{"formula": "hexagonal BN", "case": "C substitutional on N", "xc": "r2SCAN+rVV10 with HSE06 band edges", "remark": "further charges may be stable; The perfect crystal gains by a distortion that a defect or a carrier set off in another calculation, so it is probably unstable at 0 K, and these numbers are for the undistorted form", "transition level ε(0/−) measured from the VBM [eV]": 2.46, "transition level ε(0/−) measured down from the CBM [eV]": 2.41}
{"formula": "Al2(CN2)3", "sg": "R-3c", "case": "N self-interstitial", "xc": "HSE06 hybrid DFT", "transition level ε(+/0) measured from the VBM [eV]": 0.79, "transition level ε(+/0) measured down from the CBM [eV]": 3.38, "transition level ε(0/−) measured from the VBM [eV]": 2.36, "transition level ε(0/−) measured down from the CBM [eV]": 1.82, "transition level ε(−/3−) measured from the VBM [eV]": 3.23, "transition level ε(−/3−) measured down from the CBM [eV]": 0.94}
{"formula": "bismite (Bi2O3)", "case": "F substitutional on O, Wyckoff position 4e at (0.28, 0.2, 0.21)", "xc": "HSE06 hybrid DFT", "transition level ε(+/−) measured from the VBM [eV]": 2.88, "transition level ε(+/−) measured down from the CBM [eV]": 0.49}
{"formula": "La2MgTiO6", "sg": "P2_1/c", "case": "H in an interstitial position", "xc": "r2SCAN with HSE06 band edges", "remark": "further charges may be stable", "transition level ε(+/−) measured from the VBM [eV]": 4.05, "transition level ε(+/−) measured down from the CBM [eV]": 0.89}
{"formula": "LaSb3Te6", "sg": "P2_1/m", "case": "Sb self-interstitial", "xc": "HSE06 hybrid DFT", "transition level ε(3+/+) measured from the VBM [eV]": 0.38, "transition level ε(3+/+) measured down from the CBM [eV]": 0.46}
{"formula": "Zn2P2S6", "sg": "C2/m", "case": "P vacancy", "xc": "HSE06 hybrid DFT", "transition level ε(+/0) measured from the VBM [eV]": 1.89, "transition level ε(+/0) measured down from the CBM [eV]": 1.29, "transition level ε(0/−) measured from the VBM [eV]": 1.91, "transition level ε(0/−) measured down from the CBM [eV]": 1.27, "transition level ε(−/3−) measured from the VBM [eV]": 2.12, "transition level ε(−/3−) measured down from the CBM [eV]": 1.05}
{"formula": "ordered Ga0.25Al0.75N", "sg": "Cm", "case": "N-on-Al antisite defect, 2a site at (0.5, 0, 0.5)", "xc": "r2SCAN with HSE06 band edges", "remark": "further charges may be stable", "transition level ε(2+/+) measured from the VBM [eV]": 1.05, "transition level ε(2+/+) measured down from the CBM [eV]": 3.84, "transition level ε(+/0) measured from the VBM [eV]": 2.27, "transition level ε(+/0) measured down from the CBM [eV]": 2.62, "transition level ε(0/−) measured from the VBM [eV]": 2.69, "transition level ε(0/−) measured down from the CBM [eV]": 2.20}
{"formula": "Na4CdU3N8", "sg": "R-3m", "case": "H in an interstitial position", "xc": "r2SCAN with HSE06 band edges", "transition level ε(+/0) measured from the VBM [eV]": 1.78, "transition level ε(+/0) measured down from the CBM [eV]": 0.50}
{"formula": "CuScS2", "sg": "P3m1", "case": "Zr on Sc's site", "xc": "r2SCAN with HSE06 band edges", "transition level ε(+/0) measured from the VBM [eV]": 1.56, "transition level ε(+/0) measured down from the CBM [eV]": 0.33, "transition level ε(0/−) measured from the VBM [eV]": 1.84, "transition level ε(0/−) measured down from the CBM [eV]": 0.05}
{"formula": "calcium-magnesium-silicon-oxygen glass (10 at.% Ca, 10 at.% Mg, 20 at.% Si and 60 at.% O)", "case": "Fe substitutional on Mg, averaged over sites", "xc": "HSE06 hybrid DFT", "remark": "this method failed its lab check; a learned potential made the glass; HSE06 spreads holes too much in silica", "transition level ε(+/0) measured from the VBM [eV]": 2.33, "transition level ε(+/0) measured down from the CBM [eV]": 3.40, "transition level ε(0/−) measured from the VBM [eV]": 5.28, "transition level ε(0/−) measured down from the CBM [eV]": 0.45}
{"formula": "post-perovskite MgGeO3", "sg": "Cmcm", "case": "Cr on Mg's site", "xc": "r2SCAN with HSE06 band edges", "remark": "further charges may be stable", "transition level ε(3+/2+) measured from the VBM [eV]": 0.49, "transition level ε(3+/2+) measured down from the CBM [eV]": 4.24, "transition level ε(2+/+) measured from the VBM [eV]": 0.98, "transition level ε(2+/+) measured down from the CBM [eV]": 3.75, "transition level ε(+/0) measured from the VBM [eV]": 3.94, "transition level ε(+/0) measured down from the CBM [eV]": 0.79}
{"formula": "ScAlCO", "sg": "P63mc", "case": "B on C's site", "xc": "HSE06 hybrid DFT", "transition level ε(+/0) measured from the VBM [eV]": 0.26, "transition level ε(+/0) measured down from the CBM [eV]": 1.92, "transition level ε(0/−) measured from the VBM [eV]": 0.80, "transition level ε(0/−) measured down from the CBM [eV]": 1.37}